r²SCAN gives B4 Mn1 Nb1 Ta1 [Imm2, #44] a G of 204 GPa, an E of 486 GPa, a Poisson ratio of 0.19, a volumetric mass density of 9.08 g/cc, a bulk modulus −V(∂P/∂V) of 265 GPa and a universal elastic anisotropy index of 0.12. HISS gives Fe1 Pb2 [Fmmm, #69] a volume of 24 Å³ per atom. HSE06+D3 gives N2 O6 Zn1 [R3̄, #148] a calculated band-gap energy of 4.4 eV. r²SCAN gives Mg1 O6 Sc2 Sn1 [R3, #146] a polycrystalline shear modulus in the Voigt-Reuss-Hill approximation of 83.95 GPa, a modulus of elasticity (Hill average) of 216.7 GPa, an elastic constant C11 of 305.9 GPa, an elastic constant C12 of 141.4 GPa and an elastic constant C13 of 104.3 GPa.